GdV2Al20 [#227] was studied in r2SCAN (remark: metallic, and in good metals electrons carry most of the heat), where its bulk over shear modulus equals 1.54, its longitudinal sound speed equals 7.29 km/s, its transverse sound speed equals 4.30 km/s, its mean sound speed equals 4.76 km/s, its Debye temperature equals 560 K and its minimum lattice thermal conductivity equals 1.4 W/(m K). Within GLLB-SC, Cs4Au2AsP [#38] (-0.8% uniaxial strain parallel to [100]) is found to have a hole mass (harmonic mean over directions) of 1.192 m_e. Within r2SCAN+rVV10, La4Bi2AsSe [#10] is found to have a field gradient Vzz (As) of -1.25 ×10²¹ V/m², a field gradient's asymmetry (As) of 0.79, a quadrupole coupling size (As) of 9.41 MHz, a highest NQR line (As) of 5.17 MHz, a field gradient Vzz (Se) of -1.91 ×10²¹ V/m² and a field gradient's asymmetry (Se) of 0.66. BaSrRu2O6 [#194] was studied in PBEsol+DMFT, where its calculated band gap equals 0.00 eV.